DFT results

Task: estimate the HSE result for neutral vanadium on the silicon site in V6SiC3 (P2_1/m, No. 11) (periodic cell with 40 atoms).
Answer: D(E) averaged from about 0.4 eV below to about 0.4 eV above E_F 0.404 states/eV per atom